DFT results

formula; space group; method; result
BaSbO3; Fm-3m; r2SCAN meta-GGA; "conventional cell volume 610.8 Å³; number of formula units Z 8"
rhombohedral CrCl₃; -; r²SCAN+rVV10; conventional cell volume (hexagonal axes, 24 atoms) 530.2 Å³
tetragonal La₂AgZn; P4/mmm, no. 123; GGA-PBE; "conventional cell volume 109.4 Å³; number of atoms in the cell 4"
rhombohedral RhCo₅Ni; R3m, no. 160; PET-OMat-S (machine-learned potential); "conventional cell volume (hexagonal axes) 240.2 Å³; number of formula units Z 3"